DFT results

RuCa₆O₈ [#225]; r2SCAN; isochoric heat capacity (50 K): 27 J/(mol K); isochoric heat capacity (100 K): 111 J/(mol K); isochoric heat capacity (200 K): 246 J/(mol K); isochoric heat capacity (298 K): 304 J/(mol K); isochoric heat capacity (600 K): 354 J/(mol K); isochoric heat capacity (1000 K): 368 J/(mol K)
Hf2NbCo [P4/mmm]; r2SCAN; energy above hull: 72 meV/atom; cohesive energy: 6.10 eV/atom; states at Fermi level: 0.78 per eV per atom; unenhanced Sommerfeld coefficient: 7.36 mJ/(mol K²); density: 11.73 g/cm³; formation energy with spin-orbit coupling: -0.141 eV/atom